Calculated properties

In experiments on MnCO3 (R-3c), the ordered moment is 5 μB (calcite, for Mn). optB86b-vdW predicts that calcite-type manganese(II) carbonate has a spin magnetic moment of Mn of 4.16 μB.
BLYP predicts that Na2MnGe2Se6 (space group I4/mcm) has a spin magnetic moment of Mn of 4.17 μB.